{"formula": "ordered SnS0.4Te0.6", "sg": "No. 8", "case": "+1% biaxial strain parallel to (001)", "xc": "PBEsol", "unit-cell edge length a [angstrom]": 7.524, "lattice parameter b [angstrom]": 4.344, "c [angstrom]": 17.40, "crystallographic density Dx [g/cc]": 6.142, "average nearest-neighbor distance ⟨dNN⟩ [angstrom]": 2.915, "minimum first-shell distance around S [angstrom]": 2.793}
{"formula": "MoTiTaS6", "sg": "No. 156", "xc": "PBEsol", "mean density of states in a window of roughly ±0.2 eV centred on EF [states/eV per atom]": 0.409}
{"formula": "F-43m AlAs(110) on I-42d ZnGeAs2(110)", "xc": "HSE06", "remark": "not checked against measurements", "valence band lineup (film measured from the substrate) [eV]": -0.60, "conduction band lineup (film measured from the substrate) [eV]": 0.34}
{"formula": "Bi2Pb3Te6", "sg": "No. 166", "xc": "r2SCAN+rVV10", "shortest Bi–Te distance [angstrom]": 3.07, "shortest Pb–Te distance [angstrom]": 3.22}